DFT results

When interstitial vanadium in aluminum vanadate (space group C2/m) is calculated with HSE06 (remark: further charges may be stable), the transition level above valence band (+1/0) is 2.90 eV and the transition level below conduction band (+1/0) is 0.97 eV.
We ran r²SCAN on NpMn2 (space group Fd-3m) (remark: metallic, and in good metals electrons carry most of the heat) and found that its bulk over shear modulus is 1.60, its longitudinal sound speed is 3.31 km/s, its transverse sound speed is 1.93 km/s, its mean sound speed is 2.14 km/s, its Debye temperature is 247 K and its minimum lattice thermal conductivity is 0.60 W/(m K).
When electrons in the conduction band of TiTa(PO4)3 (space group R3c) is calculated with r2SCAN with spin–orbit coupling (remark: The electrons are so heavy that they may hop rather than move in bands, which the calculation assumes), the Seebeck coefficient at 600 K (doping 1e+18 per cm³) is -803 μV/K, the Seebeck coefficient at 600 K (doping 1e+19 per cm³) is -605 μV/K, the Seebeck coefficient at 600 K (doping 1e+20 per cm³) is -406 μV/K and the Seebeck coefficient at 600 K (doping 1e+21 per cm³) is -205 μV/K.
When a (110) slab of Pd13Te3 (space group Fd-3m) is calculated with RPBE, the adsorption energy of whole O2 in RPBE is -0.39 eV.
We ran r²SCAN on Ca2Au5Zn4 (space group Immm) and found that its mean Bader basin volume (Ca) is 14.7 Å³, its mean Bader basin volume (Au) is 25.8 Å³ and its mean Bader basin volume (Zn) is 15.3 Å³.
When LiTl2Pu3O12 (space group R-3m) is calculated with r²SCAN, the effective density of valence states at 300 K is 6e+19 per cm³, the distance to the next valence band of its spin is 0.33 eV and the distance to the valence top of the other spin is 0.08 eV.
When Pd3Pb on SiGe(001) is calculated with r²SCAN, the interface energy is -0.20 J/m².
We ran r²SCAN on the 193Ir nuclear gamma resonance (NGR) spectrum of Cr2IrN (space group R3m) and found that its isomer shift against Ir metal (Ir) is 0.59 mm/s.
When CuCo2GaTe4 (space group I-42m) is calculated with vdW-DF-cx (remark: not the ground state; doubtful), the volume is 24.7 Å³/atom.
We ran r2SCAN+rVV10 on C6H18MgN4O12S2 (space group P-1) and found that its field gradient Vzz (Mg) is -0.45 ×10²¹ V/m², its field gradient's asymmetry (Mg) is 0.36, its quadrupole coupling size (Mg) is 2.16 MHz, its highest NQR line (Mg) is 0.631 MHz, its field gradient Vzz (S) is -1.05 ×10²¹ V/m² and its field gradient's asymmetry (S) is 0.26.
When CrSnSe3 (space group P21/m) (temp. 300 K) is calculated with r2SCAN+rVV10, the frequency below which heat is carried (50%) is 35 cm-1 and the frequency below which heat is carried (90%) is 96 cm-1.
We ran r²SCAN on V3CrFe2 (space group P4/mmm) and found that its resistivity times mean free path along worst axis is 11.1 ×10⁻¹⁶ Ω m² and its spin polarisation of current is 28 %.
We ran r2SCAN with HSE06 band edges on Al on Zn's site in Cu2ZnSiTe3S (space group Cm) (in the growth that favours it most) and found that its formation energy with Fermi level at valence band top (charge +1) is 0.56 eV, its formation energy with Fermi level at valence band top (charge 0) is 1.64 eV and its formation energy with Fermi level at valence band top (charge -1) is 3.07 eV.
When N on O's site in CsBa2Ta3O10 (space group P4/mmm) (site 2e at 0 0.5 0.5) is calculated with r2SCAN with HSE06 band edges (remark: further charges may be stable), the emission width at 300 K (electron capture at charge 0) is 0.67 eV.
We ran r²SCAN on ordered Mg0.5Hg0.5Te (space group P-4m2) (biaxial ε_∥ = -1%, (001) plane) and found that its calculated smallest direct gap is 1.006 eV.
We ran r²SCAN on Ce2RhIr (space group P21/m) and found that its electrons per atom (filled shells, Ir 5d) is 7.9 and its band centre from the Fermi level (filled shells, Ir 5d) is -2.93 eV.
We ran r2SCAN+U+rVV10 on CsFeH3CP2O10 (space group P21/c) and found that its mean spins with what they induce (Fe) is 5 μB.
We ran r²SCAN on GaSiO3 (space group P-31m) and found that its mean phonon frequency (Ga) is 229 cm-1, its mean phonon frequency (Si) is 527 cm-1 and its mean phonon frequency (O) is 564 cm-1.
We ran r2SCAN+rVV10 on SrInI3 (space group Cmcm) and found that its electron density of states mass is 0.56 m_e, its effective density of conduction states at 300 K is 1e+19 per cm³, its distance to the next conduction band is 0.42 eV, its hole mass is 1.8 m_e, its hole density of states mass is 1.6 m_e and its effective density of valence states at 300 K is 5.1e+19 per cm³.
When CsCuZn2Cl6 (space group C2/c) is calculated with HSE06, the calculated least direct gap is 4.10 eV and the calculated band gap with spin-orbit coupling is 4.08 eV.
When jarosite-type RbFe3(SeO4)2(OH)6 is calculated with r2SCAN+U, the field gradient Vzz (Rb) is -1.04 ×10²¹ V/m², the field gradient's asymmetry (Rb) is 0.03, the quadrupole coupling size (Rb) is 3.34 MHz, the highest NQR line (Rb) is 1.67 MHz, the field gradient Vzz (Fe) is 6.11 ×10²¹ V/m² and the field gradient's asymmetry (Fe) is 0.31.
We ran r2SCAN+rVV10 shifted to the HSE06 gap on Cs2Ag2PaTe4 (space group C222) and found that its refractive index at 589 nm (along a) is 2.49, its refractive index at 589 nm (along b) is 2.38 and its refractive index at 589 nm (along c) is 2.49.
We ran LDA on BaCF (space group C2/m) (shear strain of +3% between the [100] and [010] directions) and found that its calculated smallest direct gap is 3.239 eV.
We ran HSE06 on Ta8Si3C (space group P422) and found that its density of states within about 0.4 eV of the Fermi level is 0.400 states/eV per atom.
When Sc4Co2Sn5 (space group P2/m) is calculated with r²SCAN, the volume is 20.5 Å³/atom.
When KAl3Si3O10(OH)2 (space group Cc) is calculated with r²SCAN, the mean Bader charge (K) is 0.90 e, the mean Bader charge (Al) is 2.59 e, the mean Bader charge (H) is 0.59 e, the mean Bader charge (Si) is 3.34 e and the mean Bader charge (O) is -1.66 e.
When ordered PdIn0.75Ga0.25 (space group R3) is calculated with r²SCAN, the states at the Fermi level per eV per atom of its element (Pd 4d) is 0.18, the states at the Fermi level per eV per atom of its element (In 5s) is 0.088, the states at the Fermi level per eV per atom of its element (In 5p) is 0.28, the states at the Fermi level per eV per atom of its element (Ga 4s) is 0.089 and the states at the Fermi level per eV per atom of its element (Ga 4p) is 0.31.
When Mg3PdCu (space group Cmcm) is calculated with r²SCAN, the permittivity at 633 nm (ε1) is -11 and the permittivity at 633 nm (ε2) is 11.
When Mg2AsN3 (space group Cmc21) (temp. 600 K) is calculated with r²SCAN, the frequency below which heat is carried (50%) is 105 cm-1 and the frequency below which heat is carried (90%) is 271 cm-1.
When a two-dimensional crystal of NbSn2S4Se2 (space group C2/m) (1-layer) is calculated with r2SCAN+D3(BJ), the cleavage energy is 0.31 J/m2.
We ran r2SCAN+rVV10 on Fm-3m CoSi2(111) on Pmmn Cu3Ge(001) and found that its work of separation is 2.23 J/m², its shortest distance across is 2.24 Å and its contact potential is 0.521 eV.
We ran r²SCAN on MgSc2ZrO6 (space group Ibca) and found that its shear modulus is 80 GPa and its Young's modulus is 208 GPa.